DFT results

BaFeRuP<sub>2</sub> (space group I-4m2), Mössbauer hyperfine parameters of 99Ru | DFT-r2SCAN | chemical isomer shift of Ru relative to ruthenium metal: -0.29 mm/s | Ru quadrupole coupling constant: 0.32 mm/s | electric field gradient (EFG) V<sub>zz</sub> at ruthenium nuclei: 4.11 ×10²¹ V/m² | η of the EFG at Ru: 0.00
Co<sub>5</sub>RuGa<sub>6</sub> (space group Cmmm), Mössbauer hyperfine parameters of 99Ru | DFT-r2SCAN | chemical isomer shift of Ru relative to ruthenium metal: -0.52 mm/s | Ru quadrupole coupling constant: -0.09 mm/s | electric field gradient (EFG) V<sub>zz</sub> at ruthenium nuclei: -1.14 ×10²¹ V/m² | η of the EFG at Ru: 0.00
LiSr<sub>2</sub>RuN<sub>4</sub> (space group P2<sub>1</sub>/m), Mössbauer hyperfine parameters of 99Ru | DFT-r2SCAN | chemical isomer shift of Ru relative to ruthenium metal: 0.74 mm/s | Ru quadrupole coupling constant: -0.56 mm/s | electric field gradient (EFG) V<sub>zz</sub> at ruthenium nuclei: -7.26 ×10²¹ V/m² | η of the EFG at Ru: 0.02
Ca<sub>2</sub>Ru<sub>2</sub>B<sub>2</sub>C (space group C2/m), Mössbauer hyperfine parameters of 99Ru | DFT-r2SCAN | chemical isomer shift of Ru relative to ruthenium metal: 0.10 mm/s | Ru quadrupole coupling constant: 0.71 mm/s | electric field gradient (EFG) V<sub>zz</sub> at ruthenium nuclei: 9.21 ×10²¹ V/m² | η of the EFG at Ru: 0.06
CoRuP (space group P4/nmm), 99Ru Mössbauer spectrum | DFT-r2SCAN | chemical isomer shift of Ru relative to ruthenium metal: -0.65 mm/s | Ru quadrupole coupling constant: -0.86 mm/s | electric field gradient (EFG) V<sub>zz</sub> at ruthenium nuclei: -11.1 ×10²¹ V/m² | η of the EFG at Ru: 0.00
RuPdZnAl (space group F-43m), Mössbauer hyperfine parameters of 99Ru | DFT-r2SCAN | chemical isomer shift of Ru relative to ruthenium metal: -0.61 mm/s | Ru quadrupole coupling constant: 0.00 mm/s